| compound | space group | method | remark | net moment [μB/formula unit] |
|---|---|---|---|---|
| barium bromoiodide (BaIBr) | Pnma | r²SCAN+rVV10 | - | 0.00 |
| BaRhSn | Pnma | r²SCAN | - | 0.00 |
| C16H24N2NiO10S2 | P-1 | r²SCAN+rVV10 | - | 2.00 |
| ScAgMnO4 | Pmc21 | PBE+U | another spin order may be lower | 3.00 |
| Y8Sn5P | I-4 | r²SCAN | - | 0.82 |
| WRe2Si5 | P4/mmm | r²SCAN | - | 0.00 |
| GeNb2N4 | P41212 | r²SCAN | - | 0.00 |
| antiperovskite rubidium auride oxide | Pm-3m | r²SCAN+rVV10 | - | 0.00 |